| formula | symmetry | theory | unit-cell volume (Z = 2) [Å³] |
|---|---|---|---|
| Au₅InSb₂ | P2₁/m | r²SCAN | 353.5 |